Simulation summary

rock-salt NaCl (space group Fm-3m)
functional: DFT (PBE)
cell volume V: 183.3 Å³
number of formula units Z: 4

tetragonal In2AlP2As (space group I-4m2)
functional: PET-OMAD-S (machine-learned potential)
cell volume V (12 atoms): 293.5 Å³

CdHgTe2 (space group P3m1)
functional: DFT-LDA
cell volume V: 133.6 Å³
number of formula units Z: 1

NaLuPo2 (space group R-3m)
functional: MS0
cell volume V (hexagonal axes): 388.4 Å³
number of formula units Z: 3